[r²SCAN] LaCu5Au7 (space group Imm2): DOS at the Fermi level = 0.30 per eV per atom
[r²SCAN+D3(BJ)-ATM] Cs2SrZn2S4 (space group C2/m, no. 12), (010) slab, 4.1 Å film: surface IP = 3.94 eV
[r²SCAN] Ca5Al2Sn5 (space group C2/m, no. 12): absorption cross section per particle volume (C_abs/V) for a small sphere immersed in water, 400 to 700 nm = 14 μm²/μm³, absorption cross section per particle volume (C_abs/V) for a small sphere immersed in water, 700 to 1350 nm = 4.7 μm²/μm³
[r²SCAN+rVV10 with HSE06 band edges] P63/mcm Sc5Si3(10-10) on Ia-3 La2O3(110) (remark: this method failed a lab check: a barrier's change between two metals on one substrate): Schottky barrier Φn = 0.611 eV, Schottky barrier Φp = 4.30 eV
[r²SCAN] BiGa2SbO8 (space group Cmmm): elastic modulus c44 = 112 GPa, elastic modulus c55 = 78.4 GPa, elastic modulus c66 = 46.1 GPa
[r²SCAN + spin-orbit coupling] Na3Sc3GeO8 (space group R-3m, no. 166): spin splitting ΔEVB = 0.00 meV, valence-band spin-splitting coefficient α = 0.00 eV Å, spin-splitting energy ΔE (CB) = 0.00 meV, conduction-band spin-splitting coefficient α = 0.00 eV Å
[DD-RSH-CAM] AlBO3 (space group C2/c): theoretical band gap Eg = 10.61 eV
[r²SCAN] CeAgNSe (space group P4/nmm, no. 129): hole eff. mass (ab plane) = 0.49 m0, mh* along c = 0.65 m0